1. GeO2 (space group P3121), interstitial sodium diffusion, α-quartz, +1 charge state: HSE06 (remark: 1 of the search's elastic bands or relaxations gave no result, which could hide a lower path) migration barrier height along [0 0 1] 0.08 eV
2. Ge, Sn migration by the interstitial mechanism, diamond-cubic, charge +2: RPA+ on HSE06's orbitals (remark: The program warned of gap_may_close) ΔEm for three-dimensional migration 1.19 eV